Computed values

TaNb2Se4S2 [Cm] by r2SCAN+rVV10 → volume of the conventional unit cell (18 atoms) 387.5 Å³
Zn2GeSiP4 [I-42m] by PBEsol → volume of the conventional unit cell (16 atoms) 306.6 Å³
Ca2CoSi3 [Pnnm] by PBE → volume of the conventional unit cell 455.0 Å³, number of atoms in the cell 24, volume per atom 18.96 Å³
Y6Cd2AlIn3 [I4mm] by PBEsol → volume of the conventional unit cell (24 atoms) 598.0 Å³
PbBr2 [R-3m] by vdW-DF-cx → volume of the conventional unit cell (hexagonal axes, 18 atoms) 636.1 Å³, volume per atom 35.34 Å³
PtPdSi4 [P4/mmm] by PBEsol → volume of the conventional unit cell 95.34 Å³, number of atoms in the cell 6, volume per atom 15.89 Å³
ordered CdS0.5Se0.5 [Amm2] by rev-vdW-DF2 → volume of the conventional unit cell (8 atoms) 187.8 Å³, volume per atom 23.48 Å³
Ag5Au3 [P2/m] by r2SCAN → volume of the conventional unit cell 138.9 Å³, number of formula units Z 1, volume per atom 17.36 Å³
Mg3BN3 [P4/mmm] by LDA → volume of the conventional unit cell (Z = 1) 72.18 Å³, volume per atom 10.31 Å³
IrSeBr [Pmmn] by rVV10 → volume of the conventional unit cell 144.5 Å³, number of formula units Z 2
HfTi2Te6 [P-31m] by HSE06+D3(BJ) → volume of the conventional unit cell 231.9 Å³, number of atoms in the cell 9
Nb7Ru [Im-3m] by LDA → volume of the conventional unit cell (16 atoms) 268.0 Å³, volume per atom 16.75 Å³
Y2O2Te [I4/mmm] by HSE06 → volume of the conventional unit cell (10 atoms) 190.8 Å³, volume per atom 19.08 Å³
SbAs [Pnma] by r2SCAN+rVV10 → volume of the conventional unit cell 218.2 Å³, number of atoms in the cell 8
NaFe2O3 [Cm] by r2SCAN+U → volume of the conventional unit cell 125.8 Å³, number of atoms in the cell 12
HfTiN2 [P4/mmm] by PBE → volume of the conventional unit cell 43.34 Å³, number of atoms in the cell 4
AuGaHfO3 [P21/c] by r2SCAN+rVV10 → volume of the conventional unit cell (Z = 4) 300.2 Å³
WMoN [R3m] by LDA → volume of the conventional unit cell (hexagonal axes) 105.4 Å³, number of formula units Z 3
Ba2ZnSeO6 [Fm-3m] by PBEsol+D3(BJ) → volume of the conventional unit cell (Z = 4) 491.9 Å³
KHBr2 [R-3m] by WC → volume of the conventional unit cell (hexagonal axes) 437.2 Å³, number of atoms in the cell 12
MgFe(CO3)2 [R-3] by r2SCAN+U → volume of the conventional unit cell (hexagonal axes) 285.9 Å³, number of formula units Z 3, volume per atom 9.530 Å³
CuAg3 [Pm-3m] by r2SCAN → volume of the conventional unit cell (Z = 1) 63.50 Å³
K2Na2SiO4 [C2/m] by PBEsol → volume of the conventional unit cell (18 atoms) 244.2 Å³
RePt3S6Se2 [P2/m] by PBE+D3(BJ) → volume of the conventional unit cell 218.2 Å³, number of formula units Z 1
NaLi2P [Fm-3m] by r2SCAN+rVV10 → volume of the conventional unit cell (16 atoms) 239.0 Å³, volume per atom 14.94 Å³
TiSiN [I-4m2] by PET-MAD-S 1.6 (machine-learned potential) → volume of the conventional unit cell 134.8 Å³, number of formula units Z 4
CsAu4Bi12 [Im-3] by r2SCAN+rVV10 → volume of the conventional unit cell (34 atoms) 1054 Å³, volume per atom 30.99 Å³
Sc2AsTe [R-3m] by r2SCAN → volume of the conventional unit cell (hexagonal axes) 275.2 Å³, number of atoms in the cell 12
Rh6Al6Si2Ge [R-3] by PBEsol → volume of the conventional unit cell (hexagonal axes) 669.2 Å³, number of formula units Z 3
ReGa [P213] by PET-OMat-S (machine-learned potential) → volume of the conventional unit cell (Z = 4) 120.2 Å³
CrTa2O5N [Cm] by r2SCAN+U → volume of the conventional unit cell (Z = 4) 404.6 Å³, volume per atom 11.24 Å³
Sc2WC2 [C2/c] by r2SCAN+SOC → volume of the conventional unit cell 279.6 Å³, number of formula units Z 4, volume per atom 13.98 Å³